Simulation summary

triclinic ordered Mg0.375Cd0.625Sb (P1) (temperature: 900, bands: hse06, carriers: holes, doping: 19) was studied in AMSET without the carriers' screening of phonons (r²SCAN's bands fitted to HSE06's, with spin-orbit coupling), where its thermoelectric power from AMSET for 10¹⁹ holes/cm³ at 900 K equals 350 μV/K, its p-type PF_max (AMSET, 900 K) equals 19.2 μW/(cm K²), its p-type PF_max (AMSET, best axis, 900 K) equals 21.7 μW/(cm K²), its AMSET peak σS² along the most favorable axis divided by σS² along the least favorable axis at equal p-type doping and 900 K equals 1.3 and its dimensionless figure of merit at 900 K, optimized over hole concentration, for an assumed phonon thermal conductivity equals 0.96.